formula & symmetry & case & functional & result \\
\hline
PdSiZr & No. 62 & - & HSE06 + SOC & undoped Seebeck coefficient (a, 300 K) 19 μV/K; undoped Seebeck coefficient (a, 600 K) 38 μV/K; undoped Seebeck coefficient (a, 900 K) 37 μV/K; undoped Seebeck coefficient (b, 300 K) -18 μV/K; undoped Seebeck coefficient (b, 600 K) -28 μV/K; undoped Seebeck coefficient (b, 900 K) -28 μV/K \\
α-VIr & Cmmm & +2.4% uniaxial strain along [010] & SG4 & lowest optical phonon at the zone centre (negative if imaginary) 119.9 cm⁻¹ \\